Simulation summary

[r²SCAN+rVV10 with HSE06 band edges] face-centered cubic Pt (110)/cubic GaN (110) (remark: this method failed a lab check: a barrier's change between two metals on one substrate): ΦBn = 1.24 eV, ΦBp = 1.77 eV; vs experimental value: Pt on GaN: Schottky barrier for electrons = 1.1 eV ((0001) face, n-type, chemically cleaned, air-exposed, I-V), Schottky barrier for holes = 1.4 eV (p-type, chemically cleaned, air-exposed, SXPS)
[r²SCAN+rVV10 with HSE06 band edges] B2 NdCd (100)/cubic InP (100) (remark: this method failed a lab check: a barrier's change between two metals on one substrate; 4f levels left out): ΦBn = 0.26 eV, ΦBp = 1.12 eV
[r²SCAN with HSE06 band edges] NbGe2 on Ge(001): ΦBn = 0.63 eV, ΦBp = 0.03 eV
[r²SCAN with HSE06 band edges] film of Bi on Ge (001): ΦBn = 0.48 eV, ΦBp = 0.18 eV
[r²SCAN+rVV10 with HSE06 band edges] Cu (111)/MgTiO3 (10−14) interface: ΦBn = 1.19 eV
[r²SCAN with HSE06 band edges] film of Zr5Ge3 on AlGaN2 (000-1) (remark: this method failed its lab check): ΦBn = 2.02 eV, ΦBp = 2.17 eV
[r²SCAN+rVV10 with HSE06 band edges] tetragonal Zr3Si (100)/chalcopyrite MgGeP2 (100) (remark: this method failed a lab check: a barrier's change between two metals on one substrate): ΦBn = 1.18 eV, ΦBp = 0.91 eV
[r²SCAN with HSE06 band edges] film of V on SiGe (001): ΦBn = 0.616 eV, ΦBp = 0.419 eV
[r²SCAN with HSE06 band edges] film of ZrIr3 on InP (001) (remark: this method failed its lab check): ΦBn = 0.30 eV, ΦBp = 1.03 eV
[r²SCAN+rVV10 with HSE06 band edges] P42/n Zr3Ge(100) on P63/mmc CuAlO2(10-10) (remark: this method failed a lab check: a barrier's change between two metals on one substrate): ΦBn = 1.22 eV, ΦBp = 2.29 eV
[r²SCAN+rVV10 with HSE06 band edges] Cu (001)/BaO-terminated BaSnO3 (001) interface: ΦBn = -0.26 eV
[r²SCAN+rVV10 with HSE06 band edges] Fm-3m ScSe(100) on P63/mmc BN(0001) (remark: this method failed a lab check: a barrier's change between two metals on one substrate): ΦBn = 1.64 eV, ΦBp = 3.87 eV
[r²SCAN with HSE06 band edges] film of LaSe on GaN (0001) (remark: this method failed its lab check): ΦBn = 0.36 eV, ΦBp = 2.79 eV
[r²SCAN with HSE06 band edges] film of Yb on BeTe (110) (remark: this method failed a lab check: a barrier's change between two contacts on one III–V crystal; this method failed a lab check: a barrier's change between two nitrides or other such compounds on Si or Ge): ΦBn = 0.917 eV, ΦBp = 1.49 eV
[r²SCAN with HSE06 band edges] Er on CdTe(110) (remark: this method failed a lab check: a barrier's change between two contacts on one III–V crystal; this method failed a lab check: a barrier's change between two nitrides or other such compounds on Si or Ge; 4f levels left out): ΦBn = -0.13 eV, ΦBp = 1.38 eV
[r²SCAN with hybrid band edges] film of a-SiO2 on InP (remark: a learned potential made the glass; this method failed its lab check): conduction band offset (CBO, SiO2 relative to InP) = 4.368 eV, valence band offset (VBO, hole barrier) = 4.132 eV
[r²SCAN with HSE06 band edges] Ta on Cd2SeTe(001) (remark: this method failed a lab check: a barrier's change between two contacts on one III–V crystal; this method failed a lab check: a barrier's change between two nitrides or other such compounds on Si or Ge): ΦBn = 0.243 eV, ΦBp = 0.854 eV
[r²SCAN with HSE06 band edges] film of Mo on In2AsP (110) (remark: this method failed a lab check: a barrier's change between two contacts on one III–V crystal; this method failed a lab check: a barrier's change between two nitrides or other such compounds on Si or Ge): ΦBn = -0.158 eV, ΦBp = 0.908 eV
[r²SCAN+rVV10 with HSE06 band edges] tetragonal MoO2 (100)/tetragonal FeF2 (101) (remark: this method failed a lab check: a barrier's change between two metals on one substrate): ΦBn = 2.05 eV, ΦBp = 1.66 eV
[r²SCAN with HSE06 band edges] film of MoSi2 on Ga2AsSb (110) (remark: this method failed a lab check: a barrier's change between two contacts on one III–V crystal; this method failed a lab check: a barrier's change between two nitrides or other such compounds on Si or Ge): ΦBn = 0.09 eV, ΦBp = 0.33 eV
[r²SCAN with HSE06 band edges] film of Ni2Si on Si (001) (remark: this method failed its lab check): ΦBn = 0.56 eV, ΦBp = 0.56 eV; vs experimental value: Ni2Si on Si: Schottky barrier for electrons = 0.66 eV (n-type Si, polycrystalline silicide, same on (111) and (100))
[r²SCAN with HSE06 band edges] film of HfZn2 on α-Ga2O3 (11-20) (remark: this method failed its lab check): ΦBn = 0.16 eV, ΦBp = 4.46 eV
[r²SCAN with HSE06 band edges] film of Hf3Ge2 on CdSe (0001) (remark: this method failed its lab check): ΦBn = -0.35 eV, ΦBp = 1.76 eV
[r²SCAN+rVV10 with HSE06 band edges] cubic ScAl3 (100)/t-HfO2 (001) (remark: this method failed a lab check: a barrier's change between two metals on one substrate): ΦBn = 1.40 eV, ΦBp = 4.91 eV